Within DFT (PBEsol), MgPtPd2 in P4/mmm is found to have a volume of the conventional unit cell (Z = 1) of 59.62 Å³ and a volume per atom of 14.91 Å³.

wurtzite gallium nitride was studied in DFT (PBE), where its volume of the conventional unit cell equals 47.06 Å³ and its number of formula units Z equals 2.

CmCo3B2 in P6/mmm was studied in r2SCAN meta-GGA, where its volume of the conventional unit cell equals 65.70 Å³, its number of atoms in the cell equals 6 and its volume per atom equals 10.95 Å³.

rubidium graphite in P6/mmm was studied in DFT-LDA, where its volume of the conventional unit cell equals 117.0 Å³, its number of formula units Z equals 1 and its volume per atom equals 13.00 Å³.

Cd4Be3Si3O12Se in P-43n was studied in r2SCAN meta-GGA, where its volume of the conventional unit cell equals 617.8 Å³ and its number of atoms in the cell equals 46.

CsBa4O4 in I4/m was studied in r2SCAN meta-GGA, where its volume of the conventional unit cell equals 459.2 Å³ and its number of formula units Z equals 2.

Within HSE06 hybrid DFT, Ba2BiNbO6 in C2/m is found to have a volume of the conventional unit cell of 312.7 Å³ and a number of atoms in the cell of 20.

Ba3Ir2B2 in I4/mcm was studied in r2SCAN meta-GGA, where its volume of the conventional unit cell equals 754.3 Å³ and its number of atoms in the cell equals 28.